DFT results

With HSE06, we obtain for Ta2TeSe2 (P21/m) a bandgap calculated with spin–orbit coupling (SOC) of 0.00 eV.

With r2SCAN, we obtain for In₂ZnPtBa (P4/nmm) a bandgap calculated with spin–orbit coupling (SOC) of 0.00 eV.